Computed values

Pu2S6Tl3Zr in No. 12 was studied in r2SCAN+rVV10, where its avg. Bader charge (Tl) equals 0.60 e, its avg. Bader charge (Pu) equals 1.70 e, its avg. Bader charge (Zr) equals 2.10 e and its avg. Bader charge (S) equals -1.22 e.